First-principles data

## Ag5Ge (Cmmm, #65)
DFT (r2SCAN) results
energy above hull: 100 meV/atom
cohesive energy: 2.94 eV/atom
states at Fermi level: 0.30 per eV per atom
unenhanced Sommerfeld coefficient: 4.26 mJ/(mol K²)
density: 9.78 g/cm³

## Ca5Mg (Cmmm, #65)
DFT (r2SCAN) results
energy above hull: 35 meV/atom
cohesive energy: 2.02 eV/atom
states at Fermi level: 1.07 per eV per atom
unenhanced Sommerfeld coefficient: 15.12 mJ/(mol K²)
density: 1.60 g/cm³

## Ru4Rh5 (I4/mmm, #139)
DFT (r2SCAN) results
energy above hull: 24 meV/atom
cohesive energy: 5.80 eV/atom
states at Fermi level: 0.90 per eV per atom
unenhanced Sommerfeld coefficient: 19.17 mJ/(mol K²)
density: 12.43 g/cm³

## Sc2Rh3In (P4/mmm)
DFT (r2SCAN) results
energy above hull: 59 meV/atom
cohesive energy: 5.38 eV/atom
states at Fermi level: 0.30 per eV per atom
unenhanced Sommerfeld coefficient: 4.26 mJ/(mol K²)
density: 8.63 g/cm³